Simulation summary

## K3AcNp2S6 [C2/m, #12]
r²SCAN+rVV10 results
atomic volume: 28.2 Å³ per atom

## Ga4Sb3As [I-42m, #121], antimony vacancy defect (VSb), 4d site at (0, 0.5, 0.25), at the chemical potential limit giving the lowest defect formation energy
r²SCAN+rVV10 with HSE06 band edges results
defect formation energy at mid-gap: 2.27 eV

## SrLa3Bi4 [P2/c, #13]
r²SCAN+rVV10 results
bismuth 6p band centre (filled states only, Fermi level at zero): -1.14 eV

## Cu2ZnGeSeS2Te [Cm]
PET-MAD-S 1.6 (machine-learned potential) results
polycrystalline transverse sound velocity: 2.367 km s⁻¹
Debye temperature from elastic wave velocities: 283.9 K

## CoIn [P6/mmm, #191]
r²SCAN results
shear modulus: 47 GPa
Young modulus: 122 GPa

## Cr2SnBi4 [P-1]
r²SCAN+rVV10 results
maximum atomic magnetic moment μ_max: 3.02 μ_B
μ_0M_s: 0.00 T
abs((N_↑ − N_↓)/(N_↑ + N_↓)) at E_F: 13 %

## Sc3Ni7B2 [P63/mmc, #194]
r²SCAN results
C_abs/V of a small sphere in water (400–700 nm): 17 μm²/μm³
C_abs/V of a small sphere in water (700–1350 nm): 4.0 μm²/μm³

## Fm-3m TiC(100) on P3121 Te(10-10)
r²SCAN+rVV10 results
remark: this method failed a lab check: work of separation
interfacial work of separation: 0.56 J/m2

## CaTmInCl6 [P-31c, #163]
r²SCAN+rVV10 results
hole effective mass m_h* in the (001) plane: 1.2 m₀
hole effective mass along c: 0.86 m₀

## tetragonal YSi2(001) grown on cubic TmAu(100)
r²SCAN+rVV10 results
interfacial work of separation: 2.85 J/m2
minimum interfacial distance: 2.71 Å
contact potential difference Φ(YSi2) − Φ(TmAu): 0.81 eV

## CaCoPtGe2 [I-4m2, #119]
r²SCAN results
EFG V_zz (Ca): -1.21 ×10²¹ V/m²
calcium electric field gradient (EFG) asymmetry parameter: 0.03
magnitude of the Ca quadrupole coupling constant: 1.19 MHz
highest Ca NQR frequency: 0.256 MHz
cobalt electric field gradient (EFG) asymmetry parameter: 0.14

## AuCu3 contact to GaN(10-10)
r²SCAN with HSE06 band edges results
remark: this method failed its lab check
Schottky barrier Φ_n: 1.20 eV
Schottky barrier Φ_p: 1.95 eV

## ZnCd3SSeTe2 [Cm, #8]
MACE-MPA-0 (machine-learned potential) results
polycrystalline transverse sound velocity: 1.722 km s⁻¹
Debye temperature from elastic wave velocities: 184.4 K

## Mg2PbGeAs4 [I-4, #82]
r²SCAN results
conduction-band effective mass: 0.07 m₀

## W2Si [Fddd]
r²SCAN results
bulk modulus K: 300 GPa

## Cr4ZnC2As [P-6m2, #187]
r²SCAN results
ρλ along the worst axis: 505 ×10⁻¹⁶ Ω m²

## Sr6Sc2Al4O15 [C2, #5]
r²SCAN results
powder d_eff: 0.34 pm/V
maximum SHG coefficient d for parallel pump and harmonic polarizations: 0.70 pm/V
Miller's rule coefficient Δ: 0.025 pm/V

## NbNiSi [Pnma, #62]
r²SCAN results
highest phonon frequency ω_max: 427 cm^-1
average phonon wavenumber: 250 cm^-1
Debye characteristic temperature from the first moment of the phonon spectrum: 480 K
maximum phonon gap width Δω_max: 104 cm^-1
zero-point vibrational energy: 46.5 meV/atom
isochoric specific heat capacity (298 K): 0.364 J/g·K

## CsBa2Ni2H11 [I4/mmm, #139]
r²SCAN results
magnitude of the Ba quadrupole coupling constant: 5.25 MHz
highest Ba NQR frequency: 2.62 MHz
EFG V_zz (Ni): -4.62 ×10²¹ V/m²
nickel electric field gradient (EFG) asymmetry parameter: 0.00
magnitude of the Ni quadrupole coupling constant: 18.1 MHz
highest Ni NQR frequency: 9.05 MHz

## Tl2AgPaTe4 [P2/m]
r²SCAN shifted to the HSE06 gap with spin–orbit coupling results
static refractive index n(0): 3.54
ion-clamped dielectric constant: 12.5
refractive index n (λ = 589 nm): 3.93
long-wavelength Δn: 0.416
double refraction for 589 nm light: 0.713
absorption threshold for vertical transitions at α = 1 μm⁻¹: 0.94 eV

## Zr6CoAs2 [P-62m, #189]
r²SCAN results
number of electrons in occupied 4p states per As atom: 3.8
arsenic 4p band centre (filled states only, Fermi level at zero): -3.80 eV

## Y3Pt12Ga [P4/mmm, #123]
r²SCAN results
ΔE_f: -0.90 eV atom⁻¹

## cubic RbCaF3(110) grown on orthorhombic Au2O3(010)
r²SCAN+rVV10 results
interfacial work of separation: 1.53 J/m2
minimum interfacial distance: 2.03 Å
potential step due to the interface dipole: -0.899 eV

## Hf2(CN2)F6 [I222, #23]
r²SCANh results
calculated VBM–CBM gap: 4.52 eV